Computed values

trigonal Ga₂AlP₃ (space group No. 156)
functional: r2SCAN+D3(BJ)
unit cell volume (Z = 2): 241.1 Å³
volume per atom: 20.09 Å³

cubic Cu₃Sn (space group No. 221)
functional: GGA-PBEsol
volume of the unit cell: 55.31 Å³
number of atoms in the cell: 4

monoclinic OsRuAl₄ (space group No. 12)
functional: GGA-PBEsol
volume of the conventional unit cell: 164.8 Å³
number of formula units Z: 2

tetragonal Ta₂PdSb₃ (space group No. 115)
functional: PET-MAD-S 1.6 (machine-learned potential)
unit cell volume (Z = 1): 122.7 Å³

orthorhombic Ca₂Y₄Au₄ZnAgIn₆ (space group No. 44)
functional: PET-MAD-S 1.6 (machine-learned potential)
unit cell volume (36 atoms): 824.0 Å³

monoclinic TiSi₂O₆ (space group No. 5)
functional: CHGNet 0.3.0 (machine-learned potential)
unit cell volume (Z = 2): 288.0 Å³

monoclinic SrCa₄CdS₆ (space group No. 12)
functional: GGA-PBEsol
volume of the conventional unit cell: 543.0 Å³
number of formula units Z: 2

CaPb2TeO6 (space group C2/m)
functional: GGA-PBEsol
unit cell volume: 283.2 Å³
number of formula units Z: 2